Simulation summary

ordered Al0.5Ga0.5N (space group R3m), (0001)-plane biaxial strain: +1.6%, cell clamped out of plane
functional: PBEsol
calculated VBM–CBM gap: 2.34 eV

Ra2UTiO6 (space group I4/mmm)
functional: HSE06
calculated VBM–CBM gap: 2.24 eV

RbMnVBr6 (space group P312), (11-20)-oriented surface, thickness t = 13.3 Å
functional: HSE06
calculated VBM–CBM gap: 2.27 eV

AuGe4CdSb4 (space group P2), 3 GPa
functional: HSE03
calculated VBM–CBM gap: 0.00 eV

C9H5CrFO3 (space group P21/c)
functional: r²SCAN+rVV10
calculated VBM–CBM gap: 3.34 eV

ScRhCuAu (space group Pmmm), same cell size and shape as ScRhPtAu
functional: r²SCAN+SOC
calculated VBM–CBM gap: 0.00 eV

C10H6Cu2N4 (space group C2/c)
functional: HSE06
calculated VBM–CBM gap: 2.75 eV

W2S2SeTe (space group P3m1), -2% (0001) biaxial strain
functional: PBE0@PBE
calculated VBM–CBM gap: 1.86 eV

Na3Ag3As2 (space group R-3m)
functional: evGW0@PBEsol
calculated VBM–CBM gap: 0.55 eV

CaRe2O8 (space group P-3m1)
functional: HSE06
calculated VBM–CBM gap: 5.47 eV

SrBiO2I (space group Cmcm)
functional: HSE06
calculated VBM–CBM gap: 3.87 eV

TaNbV4 (space group F-43m)
functional: MS2
calculated VBM–CBM gap: 0.00 eV

SrScAlTiO6 (space group R3)
functional: HSE06
calculated VBM–CBM gap: 5.09 eV

Lu4Zr3O12 (space group P-1)
functional: HSE06
calculated VBM–CBM gap: 5.84 eV

ordered Sc0.5In0.5N (space group P3m1), under uniaxial strain of -1.5% in the [1-100] direction
functional: MS-B86bl
calculated VBM–CBM gap: 1.36 eV

NiO2 (space group P63/mmc)
functional: HSE06
calculated VBM–CBM gap: 2.71 eV

SrPd4Bi (space group F-43m)
functional: r2SCAN
calculated VBM–CBM gap: 0.00 eV

Sr2Ca2Bi2S (space group I4/mmm)
functional: HSE06
calculated VBM–CBM gap: 1.26 eV

NbFeIrAl (space group F-43m), (110)-oriented surface, thickness t = 8.6 Å
functional: HSE06
calculated VBM–CBM gap: 0.00 eV

NaInP2Se6 (space group Fdd2)
functional: HSE06
calculated VBM–CBM gap: 2.48 eV

Cu2ZnTi2Ta2O12 (space group P1)
functional: r²SCAN+U
calculated VBM–CBM gap: 1.88 eV

Cu3PO4 (space group P-3m1)
functional: GW (G0W0@r²SCAN)
calculated VBM–CBM gap: 1.85 eV

C13H7F6N5 (space group C2/c)
functional: HSE06
calculated VBM–CBM gap: 4.12 eV

D022 NbNi3, (001)-plane biaxial strain: +1.5%, cell clamped out of plane
functional: r2SCAN
calculated VBM–CBM gap: 0.00 eV

La2C2N4O (space group C2/c)
functional: r²SCAN0
calculated VBM–CBM gap: 5.63 eV

Mg2MnTaN4 (space group P2/m)
functional: HSE06
calculated VBM–CBM gap: 0.00 eV

NbMnIn (space group P63/mmc)
functional: HISS
calculated VBM–CBM gap: 0.00 eV

ZrWTi2Si4 (space group Pmmm)
functional: r²SCAN+rVV10
calculated VBM–CBM gap: 0.00 eV

alpha-Al2O3 (space group R-3c), on the r2SCAN structure
functional: r²SCANh
calculated VBM–CBM gap: 8.06 eV
expt.: band gap = 9.0 eV (sapphire)

Au5Sn (space group R32), under uniaxial strain of +0.75% in the [0001] direction
functional: TASK
calculated VBM–CBM gap: 0.00 eV
expt.: unstrained Au5Sn (R32): band gap = 0 eV (a metal, no gap)

CsFe2P2 (space group I4/mmm)
functional: r2SCAN
calculated VBM–CBM gap: 0.00 eV

Ag3Sc3ZrTe8 (space group R-3m)
functional: HSE06
calculated VBM–CBM gap: 0.62 eV